First-principles data

Crystal  Symmetry  Functional  Result
Y4CPSe2  P2/m, monoclinic  r2SCAN  average Bader charge of Y 1.82 e; average Bader charge of C -2.34 e; average Bader charge of P -1.99 e; average Bader charge of Se -1.47 e
FeAl6Si2  P-62m  r2SCAN  average Bader charge of Fe -4.13 e; average Bader charge of Al 1.54 e; average Bader charge of Si -2.54 e
Y5In2Si2  Cmce, orthorhombic  r2SCAN  average Bader charge of Y 1.50 e; average Bader charge of In -1.69 e; average Bader charge of Si -2.05 e
CrO(PO4)  P-1, triclinic  r2SCAN+U+rVV10  average Bader charge of Cr 2.21 e; average Bader charge of P 3.90 e; average Bader charge of O -1.22 e
HgC4N2H4Br2  Imma, orthorhombic  r2SCAN+rVV10  average Bader charge of Hg 0.85 e; average Bader charge of C 0.27 e; average Bader charge of N -0.71 e; average Bader charge of H 0.13 e; average Bader charge of Br -0.52 e
Li4MnAlO6  C2  r2SCAN+U  average Bader charge of Li 0.90 e; average Bader charge of Mn 2.00 e; average Bader charge of Al 2.58 e; average Bader charge of O -1.36 e
Cs8Bi2Te  Immm, orthorhombic  r2SCAN+rVV10  average Bader charge of Cs 0.65 e; average Bader charge of Bi -1.84 e; average Bader charge of Te -1.48 e
Pb7Bi4Se13  C2/m, monoclinic  r2SCAN+rVV10  average Bader charge of Pb 0.95 e; average Bader charge of Bi 1.14 e; average Bader charge of Se -0.86 e
C7H4N4S  P21/c  r2SCAN+rVV10  average Bader charge of C 0.22 e; average Bader charge of H 0.23 e; average Bader charge of N -0.70 e; average Bader charge of S 0.30 e
Ba2Mg3Sn4  C2/m, monoclinic  r2SCAN  average Bader charge of Ba 1.24 e; average Bader charge of Mg 1.44 e; average Bader charge of Sn -1.70 e
Nb2Pd9Pt  P4/mmm, tetragonal  r2SCAN  average Bader charge of Nb 1.53 e; average Bader charge of Pd -0.30 e; average Bader charge of Pt -0.37 e
SrRh6SiBi3  P-6m2, hexagonal  r2SCAN  average Bader charge of Sr 1.34 e; average Bader charge of Rh -0.43 e; average Bader charge of Si 0.89 e; average Bader charge of Bi 0.13 e
BaY2CoO5  Pnma, orthorhombic  r2SCAN+U  average Bader charge of Ba 1.54 e; average Bader charge of Y 2.19 e; average Bader charge of Co 1.26 e; average Bader charge of O -1.43 e
Sr2Mg7  R-3m  r2SCAN  average Bader charge of Sr 1.24 e; average Bader charge of Mg -0.35 e
Li2MnSnS4  Pc, monoclinic  r2SCAN  average Bader charge of Li 0.89 e; average Bader charge of Mn 1.24 e; average Bader charge of Sn 1.62 e; average Bader charge of S -1.16 e
FePdCu  P21/m, monoclinic  r2SCAN  average Bader charge of Fe 0.55 e; average Bader charge of Pd -0.54 e; average Bader charge of Cu -0.01 e
CrN  P63/mmc  r2SCAN  average Bader charge of Cr 1.56 e; average Bader charge of N -1.56 e
NaCrF4  P21/c  r2SCAN+U  average Bader charge of Na 0.91 e; average Bader charge of Cr 2.08 e; average Bader charge of F -0.75 e
beta-Na2S2  P63/mmc  r2SCAN  average Bader charge of Na 0.86 e; average Bader charge of S -0.86 e
Sr3GaSn2  Pnma, orthorhombic  r2SCAN  average Bader charge of Sr 1.32 e; average Bader charge of Ga -0.82 e; average Bader charge of Sn -1.58 e
Ba2MnScTe5  Cmc21  r2SCAN+rVV10  average Bader charge of Ba 1.40 e; average Bader charge of Mn 0.89 e; average Bader charge of Sc 1.70 e; average Bader charge of Te -1.08 e
CePa2O7  R-3m, rhombohedral  r2SCAN  average Bader charge of Ce 2.40 e; average Bader charge of Pa 3.01 e; average Bader charge of O -1.20 e
NaGeSbO5  Pna21  r2SCAN  average Bader charge of Na 0.91 e; average Bader charge of Ge 2.49 e; average Bader charge of Sb 3.13 e; average Bader charge of O -1.31 e
YCuMgSe3  P21/m, monoclinic  r2SCAN  average Bader charge of Y 1.95 e; average Bader charge of Cu 0.26 e; average Bader charge of Mg 1.69 e; average Bader charge of Se -1.30 e